At the DFT-r2SCAN level, rhombohedral Hf₂OsV₃ in R-3m, No. 166 shows a volume of 16 Å³ per atom.